formula  space group  system  functional  lowest optical phonon at Γ (negative if imaginary) by PBEsol [cm⁻¹]  highest phonon at Γ without the LO shift by PBEsol [cm⁻¹]  lowest phonon among the waves that double the cell (negative if imaginary) by PBEsol [cm⁻¹]  most imaginary phonon (negative, or 0 if there is none) by PBEsol [cm⁻¹]  top of the phonon spectrum by PBEsol [cm⁻¹]  mean phonon frequency by PBEsol [cm⁻¹]
DyNiIn  P-62m  element: Ni  PBEsol, harmonic  79  210  47  0  225  119